Simulation summary

Compound, Space group, System, Method, Result, measured
ScNb6Sn5, R-3m, -, r2SCAN meta-GGA, energy above hull 0.0 meV/atom; cohesive energy 5.22 eV/atom; states at Fermi level 0.37 per eV per atom; unenhanced Sommerfeld coefficient 10.3 mJ/(mol K²); density 8.02 g/cm³; formation energy with spin-orbit coupling -0.311 eV/atom, -
BiIn2Se4, Imma, -, r2SCAN+rVV10, vibrational entropy (50 K) 65.8 J/(mol K); vibrational entropy (100 K) 147.7 J/(mol K); vibrational entropy (200 K) 255.5 J/(mol K); vibrational entropy (298 K) 322.7 J/(mol K); vibrational entropy (600 K) 443.1 J/(mol K); vibrational entropy (1000 K) 532.0 J/(mol K), -
Mg2SrO3, P-3m1, -, r2SCAN meta-GGA, entropy at 298.15 K 114.96 J/(mol K), -
Y2Nb3Si4, P21/c, -, r2SCAN meta-GGA, energy above hull 0.0 meV/atom; cohesive energy 6.00 eV/atom; states at Fermi level 0.47 per eV per atom; unenhanced Sommerfeld coefficient 9.90 mJ/(mol K²); density 5.82 g/cm³, -
Fe2SbSe3, Pm, -, r2SCAN meta-GGA, energy above hull 157 meV/atom; cohesive energy 3.45 eV/atom; states at Fermi level 0.56 per eV per atom; unenhanced Sommerfeld coefficient 7.86 mJ/(mol K²); density 6.42 g/cm³; formation energy with spin-orbit coupling -0.204 eV/atom, -
Sr2PtGa2, C2/m, -, r2SCAN meta-GGA, energy above hull 55 meV/atom; cohesive energy 3.70 eV/atom; states at Fermi level 0.62 per eV per atom; unenhanced Sommerfeld coefficient 7.35 mJ/(mol K²); density 6.31 g/cm³; formation energy with spin-orbit coupling -0.691 eV/atom, -
La2Au3Sn6, Cmcm, -, r2SCAN meta-GGA, energy above hull 0.0 meV/atom; cohesive energy 4.00 eV/atom; states at Fermi level 0.39 per eV per atom; unenhanced Sommerfeld coefficient 10.2 mJ/(mol K²); density 9.28 g/cm³; formation energy with spin-orbit coupling -0.582 eV/atom, "Sommerfeld coefficient = 1.18 mJ/(mol K²) (La2Zn3Ge6 type, polycrystal, from C/T fit at 0.4-4 K, specific heat)"
VZrPt2S8, P3m1, at 1 GPa, PBEsol+DMFT, electronic heat capacity coefficient γ 46.38 mJ/(mol K²), -
TlAuCl4, C2/c, -, r2SCAN+rVV10, vibrational entropy (50 K) 60.0 J/(mol K); vibrational entropy (100 K) 120.6 J/(mol K); vibrational entropy (200 K) 202.8 J/(mol K); vibrational entropy (298 K) 257.4 J/(mol K); vibrational entropy (600 K) 358.8 J/(mol K); vibrational entropy (1000 K) 434.4 J/(mol K), -
LaNi4Ge2, I4/mcm, -, r2SCAN meta-GGA, energy above hull 49 meV/atom; cohesive energy 4.79 eV/atom; states at Fermi level 0.55 per eV per atom; unenhanced Sommerfeld coefficient 9.10 mJ/(mol K²); density 8.41 g/cm³, -
Na2MnCl4, Pbam, -, r2SCAN+U, vibrational entropy (50 K) 27.3 J/(mol K); vibrational entropy (100 K) 88.9 J/(mol K); vibrational entropy (200 K) 186.9 J/(mol K); vibrational entropy (298 K) 251.3 J/(mol K); vibrational entropy (600 K) 370.3 J/(mol K); vibrational entropy (1000 K) 459.2 J/(mol K), -
orthorhombic MnCoGe, -, -, r2SCAN meta-GGA, heat capacity at constant pressure at 300 K 70.8 J/(mol K); specific heat at 300 K 0.379 J/(g K); electrons part of heat capacity 0.6 J/(mol K), -